Calculated properties

CaMgPBr in R-3m was studied in r2SCAN+rVV10, where its layer thickness z_max − z_min from atomic coordinates equals 10.07 Å, its monolayer strain on release from the crystal equals 0.0 %, its bulk interlayer spacing equals 13.16 Å and its shortest interlayer contact equals 3.95 Å.